* RhSi3P2 [P1]: DFT (r2SCAN) (remark: signs depend on the cell's orientation) NLO coefficient d33 -173 pm/V, NLO coefficient d13 -69.8 pm/V, NLO coefficient d23 49.0 pm/V, NLO coefficient d16 -34.5 pm/V, NLO coefficient d22 30.5 pm/V, NLO coefficient d11 20.7 pm/V
* Cu2WTe4 [I-42m]: DFT (r2SCAN) (remark: signs depend on the cell's orientation) NLO coefficient d14 133 pm/V
* ordered MgTe0.75S0.25 [Pmn21]: DFT (r2SCAN) (remark: signs depend on the cell's orientation) NLO coefficient d33 -4.15 pm/V, NLO coefficient d32 3.04 pm/V, NLO coefficient d31 2.92 pm/V
* Nb2O5 [C2]: DFT (r2SCAN) (remark: signs depend on the cell's orientation) NLO coefficient d23 11.0 pm/V, NLO coefficient d16 6.74 pm/V, NLO coefficient d22 0.53 pm/V, NLO coefficient d14 -0.32 pm/V
* melilite-type Sr2ZnGe2OS6: DFT (r2SCAN) (remark: signs depend on the cell's orientation) NLO coefficient d14 -0.62 pm/V
* Ba2Cu2SeSF2 [P4mm]: DFT (r2SCAN) (remark: signs depend on the cell's orientation) NLO coefficient d33 0.30 pm/V, NLO coefficient d31 0.23 pm/V
* Cu3P11 [Cm]: DFT (r2SCAN) (remark: signs depend on the cell's orientation) NLO coefficient d12 -48.8 pm/V, NLO coefficient d32 32.9 pm/V, NLO coefficient d33 27.8 pm/V, NLO coefficient d11 23.3 pm/V, NLO coefficient d13 -10.3 pm/V, NLO coefficient d31 2.86 pm/V
* C2H9Ag2N2S3Sb [Pc]: DFT (r2SCAN) (remark: signs depend on the cell's orientation) NLO coefficient d13 -5.53 pm/V, NLO coefficient d31 4.89 pm/V, NLO coefficient d11 3.14 pm/V, NLO coefficient d32 -0.83 pm/V, NLO coefficient d33 0.80 pm/V, NLO coefficient d12 0.33 pm/V
* SrAsO3 [P1]: DFT (r2SCAN) (remark: signs depend on the cell's orientation) NLO coefficient d23 -0.53 pm/V, NLO coefficient d16 -0.22 pm/V, NLO coefficient d11 0.19 pm/V, NLO coefficient d32 0.07 pm/V
* ordered Cd0.5Zn0.5Te0.5Se0.5 [R3m]: DFT (r2SCAN) (remark: signs depend on the cell's orientation) NLO coefficient d33 -45.1 pm/V, NLO coefficient d22 39.5 pm/V, NLO coefficient d31 29.4 pm/V
* ZnAlPS [R3m]: DFT (r2SCAN) (remark: signs depend on the cell's orientation) NLO coefficient d33 13.9 pm/V, NLO coefficient d22 -10.7 pm/V, NLO coefficient d31 -9.09 pm/V
* Sr2MgAsP [Cmc21]: DFT (r2SCAN) (remark: signs depend on the cell's orientation) NLO coefficient d32 -4.37 pm/V, NLO coefficient d33 1.08 pm/V, NLO coefficient d31 -1.04 pm/V
* Ag4RhF7 [F-43m]: DFT (r2SCAN) (remark: signs depend on the cell's orientation) NLO coefficient d14 -2.57 pm/V
* Ag2MgSiS4 [I-42m]: DFT (r2SCAN) (remark: signs depend on the cell's orientation) NLO coefficient d14 -2.60 pm/V
* BaZnOTe [P63mc]: DFT (r2SCAN) (remark: signs depend on the cell's orientation) NLO coefficient d33 -5.84 pm/V, NLO coefficient d31 0.64 pm/V
* HgAsP [R3m]: DFT (r2SCAN) (remark: signs depend on the cell's orientation) NLO coefficient d22 -108 pm/V, NLO coefficient d33 -64.5 pm/V, NLO coefficient d31 55.1 pm/V
* WMo2S6 [P3m1]: DFT (r2SCAN) (remark: signs depend on the cell's orientation) NLO coefficient d22 -6.35 pm/V, NLO coefficient d31 0.78 pm/V, NLO coefficient d33 -0.05 pm/V
* ordered ZnSe0.2S0.8 [P3m1]: DFT (r2SCAN) (remark: signs depend on the cell's orientation) NLO coefficient d33 -13.3 pm/V, NLO coefficient d31 4.96 pm/V, NLO coefficient d22 -0.57 pm/V
* Rb3Nb(O2)4 [I-42m]: DFT (r2SCAN) (remark: signs depend on the cell's orientation) NLO coefficient d14 -0.80 pm/V